Computed values

Ru4Ni2Al3Ga3 (I4/mmm) was studied in OFR2, where its cell volume V (24 atoms) equals 307.2 Å³.
Within r2SCAN, HfSeS (R3m, No. 160) is found to have a unit cell volume (hexagonal axes) of 230.9 Å³ and a number of formula units Z of 3.
Within PBE0, Pd5Li4O12 (C2/c, No. 15) is found to have a conventional cell volume (Z = 4) of 894.6 Å³.
TiMo3N4 (R-3m, No. 166) was studied in MACE-MPA-0 (machine-learned potential), where its cell volume (hexagonal axes, 24 atoms) equals 246.2 Å³ and its volume per atom equals 10.26 Å³.
VN (P63mc) was studied in PET-OMat-S (machine-learned potential), where its volume of the unit cell equals 43.78 Å³ and its number of atoms in the cell equals 4.
LuAuIn (P-62m) was studied in PET-OMat-S (machine-learned potential), where its cell volume equals 200.5 Å³, its number of atoms in the cell equals 9 and its volume per atom equals 22.28 Å³.
W was studied in PBE, where its volume of the unit cell equals 32.09 Å³, its number of atoms in the cell equals 2 and its volume per atom equals 16.04 Å³.
In2Mg2Te5 (P-3m1, No. 164) was studied in r2SCAN+rVV10, where its unit-cell volume equals 290.5 Å³ and its number of formula units Z equals 1.